Simulation summary

Crystal  Symmetry  Case  Theory  Remark  Result
orthorhombic Li₇N₂Br  Cmmm, No. 65  -  r2SCAN meta-GGA  -  average volume per atom 13 A^3/atom
(001) monoclinic AgCoTe₄ surface  C2/m, No. 12  top layer a half layer of Ag, then Te  r2SCAN+rVV10  -  electron work function 4.2 eV
Pd(111) covered by AlN(112̄0)  -  -  r2SCAN+rVV10  an idealized interface; this method failed its lab check  ion-relaxed inverse interfacial capacitance Ci⁻¹ -0.6 m²/F; relaxed-ion EOT penalty -0.2 Å
tetragonal thulium oxyiodide (TmOI)  P4/nmm, No. 129  -  r2SCAN+rVV10  -  valence-band hole effective mass within the ab plane 0.46 mₑ; effective hole mass along the crystallographic c axis 3.6 mₑ